First-principles data

Cr₂O₃ (101̄1) grown on HfGeO₄ (001) by r²SCAN+rVV10 → ideal work of separation (W_sep) 1.87 J/m², minimum interfacial distance 1.92 Å, interface dipole Δ -0.01 eV
Li (110) grown on ScTe (101̄1) by r²SCAN+rVV10 → ideal work of separation (W_sep) 1.22 J/m², minimum interfacial distance 2.71 Å, work function of the film minus that of the substrate -0.308 eV